First-principles data

- Zr2Ni6Ge (P-3m1): r²SCAN CIE 1976 lightness 82, a* value -2, b* 6, chroma in the CIE L*a*b* colour space 6